Simulation summary

Within r2SCAN, Sn$_{5}$C (#69) is found to have a unit cell volume of 1455 Å³ and a number of formula units Z of 8.
Within HSE06, AgLiCs$_{2}$Br$_{2}$Cl$_{2}$ (#25) is found to have a unit cell volume (Z = 1) of 266.2 Å³ and a volume per atom of 33.27 Å³.